r2SCAN gives CoBiSe (space group P2_13) an energy above the convex hull of 115 meV per atom, a cohesion energy of 3.30 eV/atom, a mass density of 9.99 g/cm³ and a formation energy with SOC of -0.094 eV/atom.
r2SCAN + SOC predicts that electrons in LuAsSe (space group Pnma) (remark: The undoped crystal's own electrons and holes change the coefficient by 10 μV/K or more up to 10¹⁹ per cm³ at 300 K, up to 10²⁰ at 600 K and up to 10²⁰ at 900 K, and the second set's often at heavier doping and lower temperature too. Those values hang on the gap, and on giving electrons and holes the same relaxation time. r2SCAN usually makes a gap too narrow) has a (S²σ/τ)_max at T = 300 K of 43 ×10¹⁰ W/(m K² s), a (S²σ/τ)_max at T = 600 K of 78 ×10¹⁰ W/(m K² s) and a (S²σ/τ)_max at T = 900 K of 120 ×10¹⁰ W/(m K² s).